Computed values

HfNb3 (Fm-3m) by r2SCAN => magnetic moment 0.00 μB/formula unit
Ag2B4O7 (Fdd2) by HSE06 => magnetic moment 0.00 μB/formula unit
full-Heusler ScCo2Sn by HSE06 (remark: other calculations of this phase find no net moment) => magnetic moment 3.00 μB/formula unit
Mg2SiB6 (P6/mmm) by r2SCAN => magnetic moment 0.00 μB/formula unit
Nb2AlB6 (P6/mmm) by PBEsol => magnetic moment 0.00 μB/formula unit
Ba8IrPt2In (P2/m) by r2SCAN => magnetic moment 0.4 μB/formula unit
SiP2O7 (P6_3/m) by r2SCAN+rVV10 => magnetic moment 0.00 μB/formula unit
RaSr3 (Fm-3m) by r2SCAN => magnetic moment 0.00 μB/formula unit
MnNi5Fe2 (I4/mmm) by rev-vdW-DF2+SOC (remark: another spin order may be lower) => magnetic moment 11.21 μB/formula unit
MgZn2MnO4 (P3m1) by r2SCAN+U+rVV10 => magnetic moment 0.00 μB/formula unit
AgIn2O2(OH)4 (P-1) by r2SCAN+rVV10 => magnetic moment 0.00 μB/formula unit
Pb2CuSi2O7Cl (P4bm) by HSE06 => magnetic moment 0.00 μB/formula unit
Hf2TaPt6 (P4/mmm) by r2SCAN => magnetic moment 0.00 μB/formula unit
Rb2CuF5 (P4/mmm) by r2SCAN => magnetic moment 0.00 μB/formula unit
IrCo6 (R-3) by LDA => magnetic moment 8.19 μB/formula unit
Ta5Si6 (P4/mbm) by r2SCAN => magnetic moment 0.00 μB/formula unit
CrSe (P6_3/mmc) by PBEsol (remark: not the ground state) => magnetic moment 3.26 μB/formula unit
TiNb2O4 (Pm) by r2SCAN+U (remark: the magnetic order is undecided) => magnetic moment 0.72 μB/formula unit
Sr2CoWS6 (Fm-3m) by vdW-DF2 (remark: another spin order may be lower) => magnetic moment 1.56 μB/formula unit
SrMg2Bi2 (P-3m1) by r2SCAN+rVV10 => magnetic moment 0.00 μB/formula unit
IrNiCu2 (P3m1) by PBE (remark: another spin order may be lower) => magnetic moment 0.83 μB/formula unit
V2Pd4Cu (Immm) by r2SCAN => magnetic moment 0.00 μB/formula unit
perovskite NaSbO3 by PBE => magnetic moment 0.00 μB/formula unit
Cu2CrGeSe4 (I-42m) by r2SCAN (remark: another spin order may be lower) => magnetic moment 4.00 μB/formula unit
SrMg30B42 (P-62m) by r2SCAN => magnetic moment 0.00 μB/formula unit
AgCdAlTe3 (I-42d) by r2SCAN+rVV10 => magnetic moment 0.00 μB/formula unit
Ba2V3O9 (P2_1) by r2SCAN+U => magnetic moment 0.00 μB/formula unit
elpasolite Cs2NaTlF6 by PBE => magnetic moment 0.00 μB/formula unit
Pb2MnWO6 (C2/m) by PBEsol (remark: another spin order may be lower) => magnetic moment 4.97 μB/formula unit
Ba3Al2TiO4(BO3)2F2 (Amm2) by r2SCAN => magnetic moment 0.00 μB/formula unit
Na4NH2(NH2) (Cm) by r2SCAN => magnetic moment 0.00 μB/formula unit
AgCu15P16N32 (I-4) by r2SCANh => magnetic moment 0.00 μB/formula unit